Calculated properties

SrTiO3(100) covered by Y2BiO2(001) by r2SCAN+rVV10 with HSE06 band edges (remark: this method failed a lab check: a barrier's change between two metals on one substrate) -> Schottky barrier to the conduction band -0.0232 eV, Schottky barrier to the valence band 3.36 eV
Sr2Si(001) covered by TiAlN2(110) [rock salt (100)] by r2SCAN+rVV10 with HSE06 band edges (remark: this method failed a lab check: a barrier's change between two metals on one substrate) -> Schottky barrier to the conduction band 0.14 eV, Schottky barrier to the valence band 0.65 eV
BaZrN2(001) covered by Au(100) by r2SCAN+rVV10 with HSE06 band edges (remark: this method failed a lab check: a barrier's change between two metals on one substrate) -> Schottky barrier to the conduction band 1.67 eV, Schottky barrier to the valence band 0.317 eV
Pm-3m ScRh3(110) on Fm-3m Mg2Si(111) by r2SCAN+rVV10 with HSE06 band edges (remark: this method failed a lab check: a barrier's change between two metals on one substrate) -> Schottky barrier to the conduction band 0.19 eV, Schottky barrier to the valence band 0.35 eV